Calculated properties

Q: What does WC give for an In_Hg center (site 1 of 4) in cadmium mercury telluride Cd3Hg4Te7 (space group Cm) (1 in every 8 substituted)?
A: The calculated energy of the lowest unoccupied state relative to the highest occupied state is 0.000 eV.

Task: estimate the vdW-DF-cx result for FeK2O6I (space group Fm-3m) (remark: not the ground state).
Answer: calculated energy of the lowest unoccupied state relative to the highest occupied state 0.000 eV

Q: What does HSE06 give for a neutral F_i center in strontium manganese fluoride SrMn2F6 (space group P-31m) (supercell of 27 atoms) (remark: doubtful: the k-mesh, or the interpolation on it, may be too coarse)?
A: The calculated energy of the lowest unoccupied state relative to the highest occupied state is 0.090 eV.

Q: What does PBEsol+D3(BJ) give for tetradymite-type Sb2SeTe2 (space group R-3m)?
A: The calculated energy of the lowest unoccupied state relative to the highest occupied state is 0.026 eV.